Calculated properties

the study of a defect in HSE06 (on r²SCAN's structures) predicts that F_O in Sr₂NbO₄Cl (space group Pbcm) has a HSE06 dopant donor ionization energy E_C − E_D of 1.74 eV, an acceptor transition level of the defect above the valence band maximum (HSE06) of 4.98 eV and a min(E_T − E_V, E_C − E_T) for the deepest defect level in HSE06 of 1.74 eV.